| Compound | Space group | Case | Functional | Remark | Result | measured |
|---|---|---|---|---|---|---|
| In3Al3Sb2As4 | P3m1 | at 1 GPa | HSE06 | - | lowest ω_opt(Γ) (< 0 if imaginary) 31.02 cm^-1 | - |
| triclinic SrLaFeVO6 | P1, triclinic | - | r2SCAN+U | - | m*_DOS (electrons) 4.6 m_e; Nc at 300 K 2.5e+20 cm^-3; E(next same-spin CB) − E(lowest CB) 0.01 eV; mh* 13 m_e; valence-band density-of-states effective mass 11 m_e; VB effective density of states at 300 K 8.9e+20 cm^-3 | - |
| monoclinic Ba8CuSi16 | Pm, monoclinic | - | r2SCAN | - | formation enthalpy -0.42 eV/atom | - |
| BaPdAl | P4/nmm | - | r2SCAN+rVV10 | - | hyperbolic bandwidth 0.00 eV; average interband ε₂ between 800 and 2500 nm 29 | - |
| 1T-PtTe2(0001) on a monoclinic Y2SiO5(10-1) substrate | - | - | r2SCAN+rVV10 | - | minimum interfacial distance 2.93 Å; potential step due to the interface dipole -0.33 eV | - |
| orthorhombic YSi(001) on a cubic Sc2O3(110) substrate | - | - | r2SCAN+rVV10 with HSE06 band edges | this method failed a lab check: a barrier's change between two metals on one substrate | electron Schottky barrier 1.40 eV; hole Schottky barrier 4.28 eV | - |
| C15 TiFe2 | Fd-3m, cubic | - | r2SCAN | - | stiffness matrix element C11 240 GPa; stiffness matrix element C12 98.2 GPa; stiffness matrix element C44 107 GPa | - |
| rhombohedral RbLi2Sb | R-3m, rhombohedral | - | PET-MAD-S 1.6 (machine-learned potential) | - | lowest ω_opt(Γ) (< 0 if imaginary) 42.76 cm^-1; Tr(κL)/3 at 300 K 1.213 W m-1 K-1; lattice thermal conductivity perpendicular to the c axis at 300 K 1.633 W m-1 K-1; c-axis phonon thermal conductivity κph at T = 300 K 0.374 W m-1 K-1; average lattice thermal conductivity of the isotopically pure crystal at 300 K 1.244 W m-1 K-1 | - |
| hexagonal ScNbGaC | P-6m2, hexagonal | - | r2SCAN | - | reflectance at a wavelength of 450 nm 47 %; reflectance at a wavelength of 550 nm 50 %; reflectance at a wavelength of 633 nm 55 %; reflectance at a wavelength of 650 nm 56 % | - |
| monoclinic Cu2Pt3O8 | C2/m, monoclinic | - | r2SCAN+U | - | calculated minimum direct band gap 0.44 eV; calculated band gap with SOC 0.26 eV | - |
| tetragonal Sr3Cu2Sc2O5S2 | I4/mmm, tetragonal | - | r2SCANh | - | formation enthalpy -2.69 eV/atom | - |
| orthorhombic YRhCu4 | Cmmm, orthorhombic | - | r2SCAN | - | n(Y 4d) per atom summed over filled states 2.1; barycentre of the filled part of the Y 4d band referenced to the Fermi energy -2.90 eV; n(Rh 4d) per atom summed over filled states 8.6; barycentre of the filled part of the Rh 4d band referenced to the Fermi energy -2.28 eV; n(Cu 3d) per atom summed over filled states 9.7; barycentre of the filled part of the Cu 3d band referenced to the Fermi energy -3.20 eV | - |
| orthorhombic YSc3Sb3Te | Imma, orthorhombic | - | PBEsol | - | formation enthalpy -1.08 eV/atom | - |
| AlNbO3 | P-6m2 | - | r2SCAN | - | volume per atom 10.2 A^3/atom | - |
| tetragonal AcZnAl3 | I4mm, tetragonal | - | r2SCAN | - | DOS(EF) 0.25 per eV per atom | - |
| orthorhombic Cu2GeSe3 | Imm2, orthorhombic | (010) in-plane biaxial strain of -1% | PET-OMat-S (machine-learned potential) | - | lowest ω_opt(Γ) (< 0 if imaginary) 50.72 cm^-1 | - |
| tetragonal Zr3NbZn2 | P4/mmm, tetragonal | - | r2SCAN | - | ε2^inter(0.5 eV) 57; ε2^inter(0.75 eV) 38; ε2^inter(1 eV) 34; ε2^inter(1.25 eV) 28; ε2^inter(1.5 eV) 24; ε2^inter(2 eV) 19 | - |
| monoclinic BaWN3 | C2/m, monoclinic | (100) surface plane | r2SCAN | may be polar | surface energy per unit area 0.83 J m-2 | - |
| schafarzikite (FeSb2O4) | - | - | r2SCAN+U | - | Néel temperature TN 30 K; T_ord (mean field) 55 K; Weiss temperature θW -70 K; magnon band width 7.0 meV; maximum magnon velocity 3.1 km s⁻¹; smallest spin wave velocity 2.4 km s⁻¹ | Néel temperature 46 K |
| Tl on Ge(110) | - | - | r2SCAN with HSE06 band edges | - | electron Schottky barrier 0.567 eV; hole Schottky barrier 0.0851 eV | - |
| Ca3Gd4O9 | R3 | - | r2SCAN | - | Psp 18.2 μC/cm²; upper limit of the energy barrier to polarisation reversal 7.6 meV atom⁻¹; upper bound to the double-well depth of the polar distortion 7.6 meV atom⁻¹; upper bound on the theoretical polarization switching field 6.7 MV/cm; energy of the nonpolar reference structure relative to the polar phase 7.6 meV atom⁻¹ | - |
| Rb3VTe2Se2 | Fmm2 | - | r2SCAN+rVV10 | - | energy above hull (E_hull) 58 meV atom⁻¹; cohesive energy 3.29 eV/atom; density 3.97 g/cm^3; SOC-corrected formation energy -1.059 eV/atom | - |
| rhombohedral NpO2F2 | R-3m, rhombohedral | 2D form, layer count 3 | rVV10 | - | energy of cleavage 0.26 J m-2 | - |
| ZnO | - | Li–S complex (Li_Zn–S_O) | HSE06 | Li_Zn–S_O(+5) can rearrange into a lower defect; Li_Zn–S_O(+5) may not be converged | net spin moment at charge +5 0 μB | - |